Computed values

Task: estimate the r²SCAN result for TiCrMnC in P4/nmm.
Answer: maximum magnetic moment on an individual atom 3.31 μ_B, magnetization 0.00 T and magnitude of the spin polarisation P at the Fermi energy 0.00 %

Q: What does r²SCAN give for HfTiMn2 in Fm-3m?
A: The maximum magnetic moment on an individual atom is 3.03 μ_B, the magnetization is 0.64 T and the magnitude of the spin polarisation P at the Fermi energy is 58 %.

Task: estimate the r2SCAN+rVV10 result for La2FeS4 in Pnma.
Answer: maximum magnetic moment on an individual atom 3.24 μ_B, magnetization 0.00 T and E(lowest non-FM order) − E(FM) -22 meV per magnetic atom

Q: What does r²SCAN give for CoSe in R3m?
A: The maximum magnetic moment on an individual atom is 1.18 μ_B, the magnetization is 0.00 T, the magnitude of the spin polarisation P at the Fermi energy is 0.00 % and the E(lowest non-FM order) − E(FM) is -19 meV per magnetic atom.

Task: estimate the r2SCAN+rVV10 result for BiMnRhSe₄ in R3m.
Answer: maximum magnetic moment on an individual atom 4.32 μ_B, magnetization 0.00 T and E(lowest non-FM order) − E(FM) -4 meV per magnetic atom

Q: What does r²SCAN give for NbSiO4 in I41/amd?
A: The maximum magnetic moment on an individual atom is 0.54 μ_B, the magnetization is 0.00 T and the E(lowest non-FM order) − E(FM) is -13 meV per magnetic atom.

Task: estimate the r²SCAN result for CuAl2-type Mn₂B.
Answer: maximum magnetic moment on an individual atom 2.62 μ_B, magnetization 0.03 T, magnitude of the spin polarisation P at the Fermi energy 39 % and E(lowest non-FM order) − E(FM) -277 meV per magnetic atom

Q: What does r2SCAN+rVV10 give for Sn₂VO₃(BO₃) in P1̄ (remark: the magnetic order is undecided)?
A: The maximum magnetic moment on an individual atom is 1.60 μ_B, the magnetization is 0.20 T and the E(lowest non-FM order) − E(FM) is 0.0 meV per magnetic atom.